According to HSE06, monoclinic ordered PbZr0.75Ti0.25O3 [Cm, #8] has a total magnetic moment per atom of 0.00 Bohr magnetons per atom. At the PBEsol level, neutral antisite Co on the Cu sublattice in monoclinic Co2AgCu [Cm, #8] (36-atom cell, from the pure elements) shows a formation energy of 0.45 eV. According to r²SCAN, orthorhombic MnNiZn [Imm2, #44] has a stiffness coefficient c44 of 110 GPa, a stiffness coefficient c55 of 77.8 GPa and a stiffness coefficient c66 of 120 GPa. At the r²SCAN level, hexagonal Hf3Al3C5 (10-10) [P63/mmc, #194] (Al2C (out of Hf2Al2C3) termination above AlC2 (out of Hf2Al2C4), 2 Hf (out of Hf2Al2C3), Al2C3 (out of Hf2Al2C3), Hf2AlC2 (out of Hf2Al2C4), Hf2C2 (out of Hf2Al2C3) and Hf2Al2C3) shows a shift of the outer Al atoms toward the vacuum, relative to the slab midplane of -0.16 Å and a shift of the outer C atoms toward the vacuum, relative to the slab midplane of 0.05 Å. At the HSE06+SOC level, AlAs0.875P0.125/ZnS0.375Te0.625 (substrate: ZnSe0.9375Te0.0625(110)) (remark: this method failed a lab check: barrier for electrons) shows a conduction band discontinuity ΔEc (positive if higher in ZnS0.375Te0.625) of 0.218 eV. According to r²SCAN, monoclinic MoPdAg2 [P21/m, #11] has a heat of formation of -0.03 eV per atom. At the HSE06 level, cubic NaClO3 shows a computed energy gap of 7.52 eV. According to r²SCAN, orthorhombic ordered Ga0.4Al0.6P0.8As0.2 (010) [Imm2, #44] (7.8 Å film) has an E_vac − E_CBM of 4.18 eV.